Compound  Symmetry  System  Functional  Remark  Lowest optical phonon at the zone centre (negative if imaginary) [cm⁻¹]
C8H6F3NO  P-1, No. 2  pressure: 1.5 GPa  r2SCAN+D3(BJ)  -  50.77
V3NbY4Si4  I-42m, No. 121  -  r2SCAN  doubtful  119.1